TiNb3O6 (R-3), temperature: 300, mass of: Ti, mass: 300.0 | Boltzmann equation in r2SCAN, with Ti's mass set to 300 | r2SCAN Boltzmann-transport lattice thermal conductivity κ_lat at 300 K, averaged over x, y and z, with the mass of one element artificially changed 8.95 W m⁻¹ K⁻¹ | r2SCAN Boltzmann-transport lattice thermal conductivity κ_l along the best-conducting direction at 300 K after mass substitution on one element 9.79 W m⁻¹ K⁻¹ | minimum over directions of the lattice thermal conductivity κ_l at 300 K from r2SCAN Boltzmann transport with mass substitution on one element 8.52 W m⁻¹ K⁻¹ | ratio of maximum to minimum directional lattice thermal conductivity at 300 K from the Boltzmann transport equation with r2SCAN and an altered atomic mass for one element 1.15 | isotopically pure average lattice thermal conductivity at 300 K (r2SCAN, BTE, one element's mass changed) 9.03 W m⁻¹ K⁻¹ | mean phonon Γ/ω at 300 K (r2SCAN BTE, atomic mass of one species altered) 1.27 %
CdMg2Se3 (Cmc2_1), temperature: 900, bands: hse06, carriers: holes, doping: 19 | strained cells' stresses (r2SCAN+rVV10) | longitudinal elastic constant c_l (input to AMSET) 73 GPa